{"formula": "K1 O8 Ta3", "sg": "No. 14", "xc": "r2SCAN, harmonic, at constant volume", "lattice specific heat at 298 K in the harmonic approximation (r2SCAN) [J/(mol K)]": 227}
{"formula": "chalcopyrite copper aluminium diselenide (CuAlSe2)", "xc": "PET-OMAD-S (machine-learned potential)", "mean linear expansion coefficient α at 300 K [×10⁻⁶ K⁻¹]": 6.837, "average Grüneisen parameter at 300 K": 0.802, "isobaric heat capacity at 300 K [J/(mol K)]": 92.48, "absolute entropy at 298.15 K [J/(mol K)]": 136.96}